Computed values

Nb, thin (111)-oriented layer, ~11 Å thick
functional: r2SCAN
E_vac − EF: 4.22 eV

C14 Co₂Ta (space group P6₃/mmc), (10-11)-oriented surface, outermost layer a half-occupied layer of Co, subsurface 2 Co
functional: r2SCAN
E_vac − EF: 4.24 eV

rhombohedral F₂TlV (space group R-3m), (11-20)-oriented surface, film 6.5 angstroms in thickness
functional: PBEsol
E_vac − EF: 3.26 eV

monoclinic C₅Nb₅Ti (space group C2/m), (010)-oriented surface
functional: r2SCAN
E_vac − EF: 3.73 eV

Ta2V3Si (space group P63/mmc), (10-10) surface, ending in half a plane of Si over 2 V
functional: r2SCAN
E_vac − EF: 4.39 eV

Y4TeS2 (space group R-3m), (01-18) surface
functional: r²SCAN+rVV10
E_vac − EF: 2.79 eV

orthorhombic BaLaSi₂ (space group Cmcm), (100)-oriented surface, film 11.4 angstroms in thickness
functional: TASK
E_vac − EF: 2.63 eV

tetragonal PSU (space group P4/nmm), (001)-oriented surface, outermost layer S, subsurface U
functional: r2SCAN
E_vac − EF: 4.42 eV

orthorhombic B₄Ca₂Ir₅ (space group Fmmm), (001)-oriented surface, outermost layer 2 B, subsurface Ca
functional: r2SCAN
E_vac − EF: 2.94 eV

tetragonal AlRhSc₂ (space group P4/mmm), (103)-oriented surface
functional: r2SCAN
E_vac − EF: 3.65 eV

monoclinic Al₂Au₄La₃ (space group C2/m), (20-1)-oriented surface, outermost layer La, subsurface Au
functional: r2SCAN
E_vac − EF: 2.63 eV

Sr3PdSn3Bi2 (space group P-62m), (10-10) surface, 14.1 Å film
functional: r²SCAN+SOC
remark: doubtful
E_vac − EF: 2.87 eV

Ni8Ge (space group I4/mmm), (100) surface, ending in Ni2Ge over 3 Ni
functional: r2SCAN
E_vac − EF: 4.41 eV

Ba5Mg4Ga, (110) film, about 9 Å thick ({110} on the underlying cubic axes), with Ge for the outermost Ga
functional: HSEsol
E_vac − EF: 2.55 eV

La21Mn8C12Sb7 (space group Fm-3m), (100) surface, ending in La5Sb5 over 2 C
functional: r2SCAN
E_vac − EF: 3.03 eV

monoclinic Ca₅Si₄ (space group C2/m), (100)-oriented surface, outermost layer Ca, subsurface CaSi
functional: r2SCAN
E_vac − EF: 2.15 eV